Calculated properties

With r2SCAN+rVV10, we obtain for triclinic C12H19CuN5O2S (space group P-1, #2) a volume of the unit cell (Z = 2) of 717.6 Å³ and a volume per atom of 8.970 Å³.
With PET-OMAD-S+D3(BJ) (machine-learned potential), we obtain for R-Nb2O5 (space group C2/m, #12) a volume of the unit cell of 192.7 Å³ and a number of atoms in the cell of 14.
With DFT (r2SCAN), we obtain for tetragonal Cu4LaY5 (space group P4/m, #83) a volume of the unit cell (10 atoms) of 240.8 Å³.
With r2SCAN+SOC, we obtain for WMoPt2Al4 (space group Pmmm) a volume of the unit cell of 118.8 Å³, a number of atoms in the cell of 8 and a volume per atom of 14.86 Å³.
With DFT (PBEsol), we obtain for cubic AsB (space group F-43m, #216) a volume of the unit cell of 109.3 Å³ and a number of atoms in the cell of 8.
With DFT (PBE), we obtain for monoclinic Al8Ni2PtRu (space group C2, #5) a volume of the unit cell of 366.4 Å³ and a number of formula units Z of 2.
With DFT (r2SCAN), we obtain for trigonal MoO6RbTe (space group P-31m, #162) a volume of the unit cell of 305.2 Å³ and a number of formula units Z of 2.
With DFT (PBEsol), we obtain for monoclinic As3Bi3Nb4Ta2 (space group Cm, #8) a volume of the unit cell of 473.7 Å³, a number of formula units Z of 2 and a volume per atom of 19.74 Å³.
Calculations on tetragonal CdPt6Ti (space group P4/mmm, #123) with DFT (PBEsol) yield a volume of the unit cell of 121.9 Å³, a number of atoms in the cell of 8 and a volume per atom of 15.24 Å³.
Calculations on CdZn3Sn4N8 (space group P-4) with r2SCAN+rVV10 yield a volume of the unit cell (16 atoms) of 221.9 Å³.
With BEEF-vdW, we obtain for orthorhombic Cu3Ga2Ni3 (space group Pmmm, #47) a volume of the unit cell of 97.58 Å³ and a number of formula units Z of 1.
With r2SCAN+U, we obtain for rhodonite (MnO3Si) a volume of the unit cell of 582.5 Å³ and a number of atoms in the cell of 50.
Calculations on tetragonal O2SnZn (space group P4mm, #99) with PBE+D3(BJ) yield a volume of the unit cell (Z = 1) of 67.06 Å³.
With PET-MAD-S 1.6 (machine-learned potential), we obtain for monoclinic Al2AsGa2N3 (space group Pm, #6) a volume of the unit cell (8 atoms) of 105.4 Å³.
Calculations on monoclinic ClNbO8Pb2Se2 (space group P2_1, #4) with SCAN yield a volume of the unit cell of 464.2 Å³, a number of atoms in the cell of 28 and a volume per atom of 16.58 Å³.
Calculations on rhombohedral O24Sb7Y9 (space group R3m, #160) with DFT (r2SCAN) yield a volume of the unit cell (hexagonal axes, Z = 3) of 1856 Å³ and a volume per atom of 15.47 Å³.
With DFT (r2SCAN), we obtain for monoclinic N4TaY3 (space group C2/c, #15) a volume of the unit cell (32 atoms) of 422.7 Å³.
Calculations on NiAs-type CoS (space group P6_3/mmc, #194) with r2SCAN+rVV10 yield a volume of the unit cell (4 atoms) of 51.60 Å³.
With OFR2, we obtain for orthorhombic Al4Cu2Rh (space group Cmmm, #65) a volume of the unit cell of 197.9 Å³, a number of formula units Z of 2 and a volume per atom of 14.13 Å³.
Calculations on tetragonal As6Hf4PbSn (space group I-42m, #121) with SevenNet-l3i5 (machine-learned potential) yield a volume of the unit cell (24 atoms) of 486.2 Å³ and a volume per atom of 20.26 Å³.
Calculations on Ca6Cu6BiSbP4 (space group Amm2) with r2SCANh yield a volume of the unit cell of 731.5 Å³, a number of atoms in the cell of 36 and a volume per atom of 20.32 Å³.
Calculations on Ca2Cu3O5 (space group Immm) with DFT (r2SCAN) yield a volume of the unit cell of 224.2 Å³ and a number of atoms in the cell of 20.
With rev-vdW-DF2, we obtain for trigonal Hf2S2Se4V (space group P3m1, #156) a volume of the unit cell (Z = 1) of 200.5 Å³.
With DFT (PBEsol), we obtain for monoclinic ordered RhAl0.5Ga0.5 (space group P2_1, #4) a volume of the unit cell of 109.9 Å³, a number of atoms in the cell of 8 and a volume per atom of 13.74 Å³.